DFT results

Compound & Space group & Case & Functional & E_mig [eV] \\
\hline
YScO3 & Pnma & Y migration by the vacancy mechanism, charge: 3, path: the easiest & r²SCAN on a learned potential's paths & 3.27 \\